{"compound": "AgAl5S8", "space_group": "F-43m", "method": "r2SCAN", "net magnetic moment per formula unit [μB]": 0.00}
{"compound": "CaSi2", "space_group": "I41/amd", "method": "PBE", "total spin moment [μB per formula unit]": 0.00}